| Crystal | Space group | Theory | Result |
|---|---|---|---|
| orthorhombic Nb4MoRh5 | Pmmm, no. 47 | r²SCAN | unscreened Drude plasma energy 6.71 eV; lowest principal unscreened plasma frequency 6.03 eV; lowest bulk plasmon energy 9.76 eV; opaque-surface solar absorptance α_sol 33 %; light transmittance τv of a 10 nm layer 11 %; width of the hyperbolic region 0.00 eV |
| orthorhombic Nb12Sn3Sb | Pmmm, no. 47 | r²SCAN | unscreened Drude plasma energy 2.98 eV; lowest bulk plasmon energy 19.24 eV; opaque-surface solar absorptance α_sol 40 %; light transmittance τv of a 10 nm layer 18 %; width of the hyperbolic region 0.00 eV; average interband ε₂ between 800 and 2500 nm 44 |
| Ta2PdAl3 | P63/mmc | r²SCAN | unscreened Drude plasma energy 3.06 eV; lowest principal unscreened plasma frequency 2.43 eV; lowest bulk plasmon energy 19.93 eV; opaque-surface solar absorptance α_sol 44 %; light transmittance τv of a 10 nm layer 23 %; width of the hyperbolic region 0.00 eV |
| cubic LaZrAl4 | F-43m, no. 216 | r²SCAN | unscreened Drude plasma energy 2.69 eV; lowest bulk plasmon energy 14.36 eV; opaque-surface solar absorptance α_sol 40 %; light transmittance τv of a 10 nm layer 15 %; average interband ε₂ between 800 and 2500 nm 39 |
| tetragonal Ba2Au3Zn4Bi | P-4m2, no. 115 | r²SCAN | unscreened Drude plasma energy 3.41 eV; lowest principal unscreened plasma frequency 1.66 eV; lowest bulk plasmon energy 10.40 eV; −Re(ε)/Im(ε) at a wavelength of 633 nm 0.22; opaque-surface solar absorptance α_sol 38 %; light transmittance τv of a 10 nm layer 25 % |
| rhombohedral Zr2Ta3Mo | R-3m, no. 166 | r²SCAN | unscreened Drude plasma energy 3.73 eV; lowest principal unscreened plasma frequency 3.61 eV; lowest bulk plasmon energy 19.07 eV; opaque-surface solar absorptance α_sol 38 %; light transmittance τv of a 10 nm layer 14 %; width of the hyperbolic region 0.00 eV |
| Ca4Pt2Cu | R-3m | r²SCAN | unscreened Drude plasma energy 3.40 eV; lowest principal unscreened plasma frequency 3.26 eV; lowest bulk plasmon energy 10.03 eV; −Re(ε)/Im(ε) at a wavelength of 633 nm 0.17; opaque-surface solar absorptance α_sol 41 %; light transmittance τv of a 10 nm layer 34 % |
| ZrNiCuAl | P63mc | r²SCAN | unscreened Drude plasma energy 3.04 eV; lowest principal unscreened plasma frequency 2.24 eV; lowest bulk plasmon energy 15.02 eV; opaque-surface solar absorptance α_sol 50 %; light transmittance τv of a 10 nm layer 22 %; width of the hyperbolic region 0.00 eV |
| monoclinic Ca4PtZn | C2/c, no. 15 | r²SCAN | unscreened Drude plasma energy 2.89 eV; lowest principal unscreened plasma frequency 2.53 eV; lowest bulk plasmon energy 10.10 eV; −Re(ε)/Im(ε) at a wavelength of 633 nm 1.3; opaque-surface solar absorptance α_sol 30 %; light transmittance τv of a 10 nm layer 50 % |
| orthorhombic Ir5AuZn6 | Immm, no. 71 | r²SCAN | unscreened Drude plasma energy 5.61 eV; lowest principal unscreened plasma frequency 5.05 eV; lowest bulk plasmon energy 19.75 eV; −Re(ε)/Im(ε) at a wavelength of 633 nm 0.08; opaque-surface solar absorptance α_sol 37 %; light transmittance τv of a 10 nm layer 26 % |
| tetragonal Sc2Ni9Al | P4/mmm, no. 123 | r²SCAN | unscreened Drude plasma energy 3.26 eV; lowest principal unscreened plasma frequency 2.86 eV; lowest bulk plasmon energy 13.61 eV; −Re(ε)/Im(ε) at a wavelength of 633 nm 0.16; opaque-surface solar absorptance α_sol 39 %; light transmittance τv of a 10 nm layer 16 % |
| Ba2GeSi | P21/m | r²SCAN | unscreened Drude plasma energy 1.71 eV; lowest principal unscreened plasma frequency 1.01 eV; lowest bulk plasmon energy 10.40 eV; opaque-surface solar absorptance α_sol 60 %; light transmittance τv of a 10 nm layer 35 %; width of the hyperbolic region 0.00 eV |
| tetragonal Cu2NiSn | P4/mmm, no. 123 | r²SCAN | unscreened Drude plasma energy 7.16 eV; lowest principal unscreened plasma frequency 6.51 eV; lowest bulk plasmon energy 15.87 eV; −Re(ε)/Im(ε) at a wavelength of 633 nm 0.40; opaque-surface solar absorptance α_sol 34 %; light transmittance τv of a 10 nm layer 30 % |
| tetragonal Sc2RuAu | P4/mmm, no. 123 | r²SCAN | unscreened Drude plasma energy 5.55 eV; lowest principal unscreened plasma frequency 5.30 eV; lowest bulk plasmon energy 12.61 eV; −Re(ε)/Im(ε) at a wavelength of 633 nm 0.24; opaque-surface solar absorptance α_sol 42 %; light transmittance τv of a 10 nm layer 39 % |
| Sc4PtGaO | Cmcm | r²SCAN | unscreened Drude plasma energy 2.35 eV; lowest principal unscreened plasma frequency 1.14 eV; lowest bulk plasmon energy 13.23 eV; opaque-surface solar absorptance α_sol 50 %; light transmittance τv of a 10 nm layer 28 %; width of the hyperbolic region 0.10 eV |
| orthorhombic Mg8AgAl2 | Immm, no. 71 | r²SCAN | unscreened Drude plasma energy 5.47 eV; lowest principal unscreened plasma frequency 5.12 eV; lowest bulk plasmon energy 11.60 eV; −Re(ε)/Im(ε) at a wavelength of 633 nm 0.99; opaque-surface solar absorptance α_sol 22 %; light transmittance τv of a 10 nm layer 14 % |